Simulation summary

Task: estimate the PBEsol+D3(BJ) result for Ca2Ag3AuGe2S4Se4 (P2) (remark: doubtful: it includes the strain energy of another functional's geometry).
Answer: energy of mixing from CaAu2GeS2Se2 and CaAg2GeS2Se2 in the C2 structure 9.436 meV/atom